According to r2SCAN+rVV10, C7H7NO6Sr (P-1) has a nearest neighbours (O–H) of 0.97 Å, a nearest neighbours (C–H) of 1.08 Å, a nearest neighbours (C–O) of 1.26 Å, a nearest neighbours (C–N) of 1.34 Å, a nearest neighbours (C–C) of 1.39 Å and a nearest neighbours (Sr–O) of 2.51 Å.

At the r²SCAN level, MgRaSi (P4/nmm) shows a nearest neighbours (Mg–Si) of 2.83 Å and a nearest neighbours (Ra–Si) of 3.53 Å.

At the r²SCAN level, CrMnSe4V (Cm) shows a nearest neighbours (V–Se) of 2.48 Å, a nearest neighbours (Cr–Se) of 2.53 Å and a nearest neighbours (Mn–Se) of 2.54 Å.

According to r²SCAN, La2MnP4Pd3 (P-4m2) has a nearest neighbours (Pd–P) of 2.42 Å, a nearest neighbours (Mn–P) of 2.52 Å and a nearest neighbours (La–P) of 3.18 Å.

According to r2SCAN+rVV10, Ba3S6ScU (R-3c) has a nearest neighbours (Sc–S) of 2.60 Å, a nearest neighbours (U–S) of 2.80 Å and a nearest neighbours (Ba–S) of 3.15 Å.

According to r2SCAN+rVV10, Se4TaW (P-6m2) has a nearest neighbours (W–Se) of 2.55 Å and a nearest neighbours (Ta–Se) of 2.58 Å.

According to r2SCAN+rVV10, Hf5P2Te4 (R-3m) has a nearest neighbours (Hf–P) of 2.56 Å and a nearest neighbours (Hf–Te) of 2.87 Å.

According to r²SCAN, VNi4P16 (C2/c) has a nearest neighbours (P–P) of 2.19 Å, a nearest neighbours (Ni–P) of 2.21 Å and a nearest neighbours (V–P) of 2.41 Å.

At the r²SCAN level, Ga2HgS3Se (P1) shows a nearest neighbours (Ga–S) of 2.29 Å, a nearest neighbours (Ga–Se) of 2.41 Å and a nearest neighbours (Hg–S) of 2.56 Å.

According to r²SCAN, GaIn3Pd4Sr2 (P-4m2) has a nearest neighbours (Pd–Ga) of 2.63 Å, a nearest neighbours (Pd–In) of 2.63 Å and a nearest neighbours (Sr–Pd) of 3.42 Å.

According to r2SCAN+rVV10, Bi2Ca4O (P21/m) has a nearest neighbours (Ca–O) of 2.15 Å and a nearest neighbours (Ca–Bi) of 3.11 Å.

At the r²SCAN level, Au2SnGe (R-3m) shows a nearest neighbours (Au–Ge) of 2.68 Å and a nearest neighbours (Au–Sn) of 2.85 Å.